DFT results

formula	symmetry	method	interband ε2 averaged over 800–2500 nm
RbPtPb2	Cmcm	r2SCAN	19